First-principles data

monoclinic KCuMnCl6 (No. 5) was studied in r2SCAN+U+rVV10, where its Cu–Cl nearest-neighbor distance equals 2.26 angstrom, its Mn–Cl nearest-neighbor distance equals 2.27 angstrom and its K–Cl nearest-neighbor distance equals 3.04 angstrom.